DFT results

| Formula | Symmetry | Functional | Result |
|---|---|---|---|
| B2 SSr | - | PBE0 | volume of the conventional unit cell (Z = 1) 48.42 Å³ |
| AsCuSc2Se2 | R3m | HSE06 | cell volume V (hexagonal axes, Z = 3) 377.8 Å³ |
| FNdSe | P4/nmm | r2SCAN | cell volume (6 atoms) 117.1 Å³ |
| Y2OS | P4/nmm | r2SCAN | unit cell volume 164.8 Å³; number of atoms in the cell 8 |
| InAl2P3 | P3m1 | PBEsol | cell volume V 132.1 Å³; number of formula units Z 1 |
| O3Sr2 | P4/mmm | r2SCAN+rVV10 | unit-cell volume (Z = 1) 78.45 Å³ |
| MoS4Ta | P-6m2 | r2SCAN+D3(BJ) | unit cell volume (6 atoms) 112.0 Å³ |
| GeZr2 | P4/nmm | HSE06 | volume of the unit cell 120.2 Å³; number of formula units Z 2 |
| CsGeMgRbTe4 | I222 | r2SCAN+rVV10 | cell volume V (16 atoms) 578.7 Å³ |
| Rb2Cd2OSe2 | P-1 | PBEsol | unit cell volume 186.3 Å³; number of atoms in the cell 7 |
| Ag2In3Pb | Fmm2 | r2SCAN | volume of the conventional unit cell (Z = 4) 563.0 Å³ |
| Ir2Nb | Cmcm | r2SCAN | unit cell volume (Z = 4) 183.9 Å³ |